We ran HSE12s on TaTiGe in I4/mmm and found that its unit cell volume is 193.0 Å³ and its number of atoms in the cell is 12.

We ran r2SCAN meta-GGA on Re2Pt in Cmcm and found that its conventional cell volume (12 atoms) is 176.2 Å³.

We ran r2SCAN meta-GGA on ZrFeSb in F-43m and found that its volume of the conventional unit cell is 235.1 Å³ and its number of formula units Z is 4.

When BaCaRu2O6 in I-42m is calculated with optB88-vdW, the volume of the unit cell is 250.5 Å³ and the number of formula units Z is 2.

We ran OFR2 on CaMg2Ge2 in I4/mmm and found that its volume of the conventional unit cell is 216.5 Å³ and its number of formula units Z is 2.

We ran r2SCAN meta-GGA on LiAl5O8 in P4332 and found that its unit cell volume (Z = 4) is 494.5 Å³.

When KBaTa2O6 in Fm-3m is calculated with MACE-MPA-0 (machine-learned potential), the volume of the unit cell is 544.8 Å³ and the number of formula units Z is 4.

We ran HSE06 hybrid DFT on Co2NiCu3Sn6 in R-3 and found that its volume of the unit cell (hexagonal axes, 36 atoms) is 635.5 Å³ and its volume per atom is 17.65 Å³.

We ran DFT (PBE) on ordered Sn0.5Ge0.5O2 in C2 and found that its volume of the conventional unit cell (24 atoms) is 493.1 Å³.

When BaPdO3 in Pm-3m is calculated with WC, the cell volume V (Z = 1) is 66.13 Å³.

We ran MACE-MPA-0 (machine-learned potential) on Ta3Ni4Cu in Pmmm and found that its cell volume V is 108.6 Å³ and its number of atoms in the cell is 8.

When m-LaNbO4 is calculated with PBE0, the unit cell volume (Z = 4) is 333.8 Å³.